r2SCAN predicts that Y8RuIn2 (C2/m, no. 12) has an electronic density of states at the Fermi level N(EF) of 0.71 per eV per atom.
r²SCAN+rVV10 gives Bi2AsP (R3m, no. 160) an electronic density of states at the Fermi level N(EF) of 0.10 per eV per atom.
r2SCAN gives MgMnGa2 (P4/mmm, no. 123) an electronic density of states at the Fermi level N(EF) of 0.32 per eV per atom.
r2SCAN predicts that SrRu2Zn2C (P4/mmm, no. 123) has an electronic density of states at the Fermi level N(EF) of 0.40 per eV per atom.
r2SCAN gives Ba3Sn9Bi2 (Immm, no. 71) an electronic density of states at the Fermi level N(EF) of 0.44 per eV per atom.
r2SCAN predicts that SrNi2P2 (I4/mmm, no. 139) has an electronic density of states at the Fermi level N(EF) of 0.59 per eV per atom.
r2SCAN predicts that ScRhPd2 (P4/mmm, no. 123) has an electronic density of states at the Fermi level N(EF) of 1.03 per eV per atom.
r2SCAN gives NdIrSi (P2_13, no. 198) an electronic density of states at the Fermi level N(EF) of 0.26 per eV per atom.
r2SCAN gives HfZr2Sn (P4/mmm) an electronic density of states at the Fermi level N(EF) of 0.89 per eV per atom.
r2SCAN gives ZrZnAl2 (P4/mmm) an electronic density of states at the Fermi level N(EF) of 0.23 per eV per atom.
r2SCAN predicts that LaPdSi3 (I4mm, no. 107) has an electronic density of states at the Fermi level N(EF) of 0.25 per eV per atom.
r2SCAN predicts that CuAu4Zn7 (P-1, no. 2) has an electronic density of states at the Fermi level N(EF) of 0.22 per eV per atom.
r2SCAN gives NbPd9In2 (P4/mmm, no. 123) an electronic density of states at the Fermi level N(EF) of 0.25 per eV per atom.
r2SCAN predicts that CaZnGe (P63/mmc) has an electronic density of states at the Fermi level N(EF) of 0.23 per eV per atom.
r2SCAN gives LaIr4Sn6 (I-42m, no. 121) an electronic density of states at the Fermi level N(EF) of 0.31 per eV per atom.
r2SCAN predicts that ScCo2Zn4 (I4/mmm) has an electronic density of states at the Fermi level N(EF) of 0.43 per eV per atom.
r2SCAN gives Sc4C2TeSe (P-6m2, no. 187) an electronic density of states at the Fermi level N(EF) of 0.19 per eV per atom.
r2SCAN gives YCu4Zn8 (I4/mmm, no. 139) an electronic density of states at the Fermi level N(EF) of 0.41 per eV per atom.
r2SCAN gives RbBa2Os3O12 (R-3m, no. 166) an electronic density of states at the Fermi level N(EF) of 0.10 per eV per atom.
r²SCAN+rVV10 predicts that Rb2UPuS4 (P2/m, no. 10) has an electronic density of states at the Fermi level N(EF) of 0.33 per eV per atom.
r2SCAN predicts that MgPdCuAl (F-43m) has an electronic density of states at the Fermi level N(EF) of 0.28 per eV per atom.
r2SCAN gives BaCoGa3 (Pm-3m, no. 221) an electronic density of states at the Fermi level N(EF) of 0.22 per eV per atom.
r2SCAN gives Y4AsS2 (C2/m, no. 12) an electronic density of states at the Fermi level N(EF) of 0.45 per eV per atom.
r2SCAN gives AuIn2 (P2_1/m, no. 11) an electronic density of states at the Fermi level N(EF) of 0.38 per eV per atom.